Calculated properties

crystal, space group, case, theory, remark, result
CsAlSe3, Cc, +0.8% biaxial strain in the (001) plane, r2SCAN meta-GGA, without LO-TO splitting, top zone-centre optical mode 405 cm-1
GaP, -, "Ta migration by the interstitial mechanism, zinc-blende, charge 0, unpaired electrons: 1", RPA+ on r2SCAN's orbitals, "The search reached its limit of time before it had tried every likely hop, so a lower path is likelier than usual; If the spin changes on the way, to 3 unpaired electrons, the barrier in r2SCAN could be as low as 1.66 eV; If the spin changes on the way, to 3 unpaired electrons, the barrier in HSE06 could be as low as 1.70 eV", activation energy for 3D migration 2.27 eV
Ta5Mo4Au, P4/mmm, -, r2SCAN meta-GGA, -, Re(ε) at 633 nm -2.7; absorptive part ε2 of the complex permittivity for 633 nm light 24
orthorhombic strontium bismuth niobate, -, substitutional Sn on the Bi site (Sn(Bi)), r2SCAN with HSE06 band edges, -, (+/-) transition level above the valence band 2.47 eV; (+/-) transition level below the conduction band 1.17 eV
Sr3ScSb3, P21/c, -, r2SCAN+rVV10, -, formation energy per atom -1.22 eV/atom
Sc5Rh4In, P4/mmm, -, r2SCAN meta-GGA, -, density of states at the Fermi level 0.41 per eV per atom
In8Ag8AsTe7Se8, C2, -, HSEsol, -, magnetic moment 0.00 μB/atom
PdMg8Si2, C2/m, -, r2SCAN meta-GGA, -, density of states at the Fermi level 0.21 per eV per atom